ZnMgCa2 (P4/mmm) by r2SCAN => free-carrier plasma frequency 5.58 eV, √⟨v_F²⟩ 6.92 ×10⁵ m/s, product of electrical resistivity ρ and carrier mean free path λ 11.6 ×10⁻¹⁶ Ω m², lowest free-carrier plasma energy 5.24 eV, highest plasma frequency ω_p in any direction 5.74 eV, ρλ product along the best axis 11.3 ×10⁻¹⁶ Ω m²